Calculated properties

CaZn7O8 (P3m1, no. 156) by HSE06 => total magnetic moment 0.00 μB per formula unit
PbF3 (P2/c, no. 13) by HSE06+D3 => magnetic moment 0.00 μB/formula unit
FeCoPt4Ni3 (Cm, no. 8) by r²SCAN (remark: another spin order may be lower) => net magnetic moment 8.97 μB/formula unit
La3MnO6 (Cmc21, no. 36) by r²SCAN => total spin moment per formula unit 4.0 μB